DFT results

Ca2MgO3 (space group P-3m1), Co_Mg | r²SCAN with HSE06 band edges | zero-phonon line for hole capture in charge state -1 3.90 eV | structural relaxation energy after a defect of charge -1 captures a hole 0.99 eV | average vibrational quantum for hole capture by a center of charge -1 58 meV | lower bound on the Huang–Rhys factor S for hole capture in charge state -1 17.1 | classical barrier for nonradiative hole capture in charge state -1 2.15 eV | emission peak energy for radiative hole capture in charge state -1 2.91 eV
Cu2MgSe3SiTe (space group Cm), P_Si | r²SCAN with HSE06 band edges | zero-phonon line for hole capture in charge state 0 0.92 eV | structural relaxation energy after a defect of charge 0 captures a hole 0.17 eV | average vibrational quantum for hole capture by a center of charge 0 21 meV | lower bound on the Huang–Rhys factor S for hole capture in charge state 0 8.3 | classical barrier for nonradiative hole capture in charge state 0 0.80 eV | emission peak energy for radiative hole capture in charge state 0 0.74 eV
ordered LiTa0.25Nb0.75O3 (space group R3), Tm_Li, site at 0 0 0.5, multiplicity 3, Wyckoff letter a | HSE06 (remark: further charges may be stable) | zero-phonon line for hole capture in charge state +1 4.16 eV | structural relaxation energy after a defect of charge +1 captures a hole 0.63 eV | average vibrational quantum for hole capture by a center of charge +1 78 meV | lower bound on the Huang–Rhys factor S for hole capture in charge state +1 8.0 | classical barrier for nonradiative hole capture in charge state +1 4.93 eV | emission peak energy for radiative hole capture in charge state +1 3.53 eV
RhSbSe (space group P213), Se vacancy | r²SCAN with HSE06 band edges | ZPL (e⁻ capture at q = +1) 0.79 eV | reorganisation energy λ for electron capture by a centre of charge +1 0.21 eV | mean phonon energy Eph for capture of an electron by the +1 charge state 11 meV | lower limit of the Huang-Rhys parameter for electron capture at q = +1 19.1 | classical ΔEb for nonradiative electron capture at charge +1 0.41 eV | peak photon energy emitted if electron capture by the +1 charge state is radiative 0.58 eV
antifluorite Na2S, Ce_Na | r²SCAN with HSE06 band edges (remark: further charges may be stable) | zero-phonon line for hole capture in charge state +1 2.50 eV | structural relaxation energy after a defect of charge +1 captures a hole 0.38 eV | average vibrational quantum for hole capture by a center of charge +1 34 meV | lower bound on the Huang–Rhys factor S for hole capture in charge state +1 11.2 | classical barrier for nonradiative hole capture in charge state +1 2.97 eV | emission peak energy for radiative hole capture in charge state +1 2.12 eV
Ca2O10Si2SnTi (space group P-1), Sb_Sn | r²SCAN with HSE06 band edges | zero-phonon line for hole capture in charge state 0 3.87 eV | structural relaxation energy after a defect of charge 0 captures a hole 0.99 eV | average vibrational quantum for hole capture by a center of charge 0 83 meV | lower bound on the Huang–Rhys factor S for hole capture in charge state 0 11.9 | classical barrier for nonradiative hole capture in charge state 0 2.07 eV | emission peak energy for radiative hole capture in charge state 0 2.87 eV
BeCdS2 (space group Pna21), Cd_S, site at 0.05 0.6 0.66, multiplicity 4, Wyckoff letter a | r²SCAN with HSE06 band edges (remark: further charges may be stable) | zero-phonon line for hole capture in charge state +1 2.16 eV | structural relaxation energy after a defect of charge +1 captures a hole 0.60 eV | average vibrational quantum for hole capture by a center of charge +1 40 meV | classical barrier for nonradiative hole capture in charge state +1 1.01 eV | emission peak energy for radiative hole capture in charge state +1 1.56 eV | free-to-bound emission linewidth at 300 K (hole capture in charge state +1) 0.45 eV
Ruddlesden–Popper Ba3O7Sn2, Sn_i | r²SCAN with HSE06 band edges (remark: further charges may be stable) | zero-phonon line for hole capture in charge state +2 1.85 eV | structural relaxation energy after a defect of charge +2 captures a hole 1.04 eV | average vibrational quantum for hole capture by a center of charge +2 42 meV | lower bound on the Huang–Rhys factor S for hole capture in charge state +2 24.7 | emission peak energy for radiative hole capture in charge state +2 0.81 eV
zincblende CdS, S_i | HSE06 (remark: further charges may be stable) | ZPL (e⁻ capture at q = +1) 1.43 eV | reorganisation energy λ for electron capture by a centre of charge +1 0.52 eV | mean phonon energy Eph for capture of an electron by the +1 charge state 39 meV | lower limit of the Huang-Rhys parameter for electron capture at q = +1 13.3 | classical ΔEb for nonradiative electron capture at charge +1 0.40 eV | peak photon energy emitted if electron capture by the +1 charge state is radiative 0.91 eV
orthorhombic LaO4Ta, V_O, site at 0 0.09 0.58, multiplicity 4, Wyckoff letter a | DD-RSH-CAM (remark: further charges may be stable; The perfect crystal gains by a distortion that a defect or a carrier set off in the larger supercell, so it is probably unstable at 0 K, and these numbers are for the undistorted form) | zero-phonon line for hole capture in charge state +1 4.82 eV | structural relaxation energy after a defect of charge +1 captures a hole 1.20 eV | average vibrational quantum for hole capture by a center of charge +1 58 meV | lower bound on the Huang–Rhys factor S for hole capture in charge state +1 20.6 | classical barrier for nonradiative hole capture in charge state +1 2.74 eV | emission peak energy for radiative hole capture in charge state +1 3.62 eV
Bi2O5Sr2 (space group P21/m), Sn_Bi, 2e Wyckoff site, (x, y, z) = (0.62, 0.25, 0.04) | r²SCAN with HSE06 band edges | zero-phonon line for hole capture in charge state -1 1.66 eV | structural relaxation energy after a defect of charge -1 captures a hole 0.58 eV | average vibrational quantum for hole capture by a center of charge -1 47 meV | lower bound on the Huang–Rhys factor S for hole capture in charge state -1 12.3 | classical barrier for nonradiative hole capture in charge state -1 0.51 eV | emission peak energy for radiative hole capture in charge state -1 1.08 eV
IrPSb (space group P21/c), O_P | r²SCAN with HSE06 band edges (remark: further charges may be stable) | ZPL (e⁻ capture at q = +1) 0.73 eV | reorganisation energy λ for electron capture by a centre of charge +1 0.25 eV | mean phonon energy Eph for capture of an electron by the +1 charge state 11 meV | lower limit of the Huang-Rhys parameter for electron capture at q = +1 22.5 | classical ΔEb for nonradiative electron capture at charge +1 0.22 eV | peak photon energy emitted if electron capture by the +1 charge state is radiative 0.48 eV
CuS3Sb (space group R-3), V_S | r²SCAN+rVV10 with HSE06 band edges | zero-phonon line for hole capture in charge state +1 0.45 eV | structural relaxation energy after a defect of charge +1 captures a hole 0.16 eV | average vibrational quantum for hole capture by a center of charge +1 20 meV | lower bound on the Huang–Rhys factor S for hole capture in charge state +1 8.2 | classical barrier for nonradiative hole capture in charge state +1 0.13 eV | emission peak energy for radiative hole capture in charge state +1 0.29 eV
HfO2 (space group Pca21), Si_Hf | r²SCAN with HSE06 band edges (remark: further charges may be stable) | zero-phonon line for hole capture in charge state -1 4.74 eV | structural relaxation energy after a defect of charge -1 captures a hole 2.06 eV | average vibrational quantum for hole capture by a center of charge -1 49 meV | lower bound on the Huang–Rhys factor S for hole capture in charge state -1 42.0 | classical barrier for nonradiative hole capture in charge state -1 0.87 eV | emission peak energy for radiative hole capture in charge state -1 2.68 eV
ordered Ga0.5Al0.5P (space group R3m), Cr_Ga | r²SCAN with HSE06 band edges | zero-phonon line for hole capture in charge state -1 1.42 eV | structural relaxation energy after a defect of charge -1 captures a hole 0.16 eV | average vibrational quantum for hole capture by a center of charge -1 36 meV | lower bound on the Huang–Rhys factor S for hole capture in charge state -1 4.4 | classical barrier for nonradiative hole capture in charge state -1 2.51 eV | emission peak energy for radiative hole capture in charge state -1 1.26 eV
O3ScY (space group Ibca), Zr_Sc, direct coordinates 0.46 0 0.25, Wyckoff symbol 8c | DD-RSH-CAM | zero-phonon line for hole capture in charge state 0 5.93 eV | structural relaxation energy after a defect of charge 0 captures a hole 1.49 eV | average vibrational quantum for hole capture by a center of charge 0 57 meV | lower bound on the Huang–Rhys factor S for hole capture in charge state 0 26.1 | classical barrier for nonradiative hole capture in charge state 0 3.31 eV | emission peak energy for radiative hole capture in charge state 0 4.44 eV